Simulation summary

formula  space group  method  cell volume (hexagonal axes) [Å³]  number of formula units Z
Li2TaNbSe6  R3  r2SCAN  669.0  3